Simulation summary

Task: estimate the r2SCAN meta-GGA result for PtGeBi (P213).
Answer: Pt-5d N(E_F) per eV per Pt atom 0.13, Ge-4s N(E_F) per eV per Ge atom 0.034, Ge-4p N(E_F) per eV per Ge atom 0.42, Bi-6s N(E_F) per eV per Bi atom 0.019 and Bi-6p N(E_F) per eV per Bi atom 0.60

Q: What does r²SCANh give for Hf8SiC3N16 (P-3m1)?
A: The E_f is -1.24 eV atom⁻¹.

Task: estimate the LDA+SOC result for intermetallic WTa (Cmme).
Answer: near-Fermi-level density of states (DOS, window half-width ≈ 0.2 eV) 0.725 states/eV per atom and mean Fermi speed 5.447 10⁵ m/s

Q: What does PBEsol+D3(BJ) give for MgCd3O4 (magnesium cadmium oxide) (Cmmm) (Imma configuration) (remark: doubtful: it includes the strain energy of another functional's geometry)?
A: The E_f is -1.58 eV atom⁻¹.

Task: estimate the r²SCAN+U result for MnMg2SbO6 (P1).
Answer: O 2p electron count per atom (filled states) 5.2 and normalized first moment of the occupied O 2p projected density of states about the VBM -3.09 eV

Task: estimate the DSH result for cadmium aluminate (Imma) (+3% (001) biaxial strain).
Answer: calculated direct gap E_g,dir 5.018 eV

Task: estimate the HSE06 hybrid DFT result for Ba2BeZrS5 (Cmc21).
Answer: calculated E_gap 1.79 eV

Task: estimate the r2SCAN meta-GGA result for Cu2CdSnSeS3 (Cm).
Answer: D_calc 5.036 g/cm^3, mean distance to the closest neighbouring atom 2.368 Å, a-axis length 7.983 Å, b lattice parameter 7.986 Å, c 6.790 Å and conventional unit cell angle β 125.7 degrees

Q: What does r²SCAN+rVV10 give for KSn3Br7 (C2/m)?
A: The density-of-states mass of conduction electrons is 0.89 m_e, the effective conduction band density of states (300 K) is 2.1e+19 cm⁻³, the gap to the next-higher conduction band is 0.74 eV, the effective mass of holes is 0.95 m_e, the density-of-states mass m_d* for holes is 2.0 m_e and the effective density of states for holes at T = 300 K is 7.1e+19 cm⁻³.

Q: What does r2SCAN meta-GGA give for intermetallic Ac5Am (Cmmm)?
A: The total DOS at the Fermi energy calculated with SOC is 1.20 per eV per atom.

Q: What does r²SCAN+rVV10 give for intermetallic Ti2Ni3Bi3 (P4/nmm)?
A: The net spin moment is 0.00 μ_B/atom.

Task: estimate the r²SCAN shifted to the HSE06 gap result for Fr2NaScF6 (francium sodium scandium fluoride) (Fm-3m).
Answer: direct absorption onset at α = 10 μm⁻¹ 8.81 eV, direct optical absorption coefficient α at λ = 589 nm 0.00 per μm and photovoltaic efficiency limit of a 0.5 μm film from direct optical transitions 0.0 %